First-principles data

At the r²SCAN+SOC level, CrGa in Cmcm, No. 63 (remark: another spin order may be lower) shows a total spin moment per formula unit of 1.13 μB.